DFT results

chalcopyrite ZnSiAs$_{2}$ by r2SCAN with spin-orbit coupling => spin-orbit split-off energy Δ$_{SO}$ (r2SCAN) 0.285 eV, VB-edge spin splitting Δ$_{v}$ from r2SCAN 4 meV, Rashba parameter at the VBM (r2SCAN) 0.23 eV Å, r²SCAN VB-edge uniaxial spin fraction 50 %, CB-edge spin splitting Δ$_{c}$ from r2SCAN 0.000 meV
CuLuTe$_{2}$ (No. 10) by r2SCAN with spin-orbit coupling => spin-orbit split-off energy Δ$_{SO}$ (r2SCAN) 0.723 eV, VB-edge spin splitting Δ$_{v}$ from r2SCAN 0.000 meV, Rashba parameter at the VBM (r2SCAN) 0.00 eV Å, CB-edge spin splitting Δ$_{c}$ from r2SCAN 0.000 meV, Rashba parameter at the conduction band minimum (r2SCAN) 0.00 eV Å